MgSn2(BO3)2(CO3)2 (space group R-3) was studied in r²SCAN+rVV10, where its unit cell volume (hexagonal axes) equals 584.8 Å³ and its number of atoms in the cell equals 57.